Simulation summary

PBEsol run on Au₂VZr₅ (space group P4̄m2, No. 115) (remark: not the ground state) finished: volume of the conventional unit cell (Z = 1) = 153.5 Å³, volume per atom = 19.19 Å³
PBE run on CuZr₂ (space group I4/mcm, No. 140) finished: unit cell volume = 230.0 Å³, number of atoms in the cell = 12
PBEsol run on Heusler InNi₂Mg finished: conventional cell volume = 226.8 Å³, number of atoms in the cell = 16
EAM (force field) run on TaPd3 (space group P63/mmc) finished: cell volume V = 125.6 Å³, number of formula units Z = 2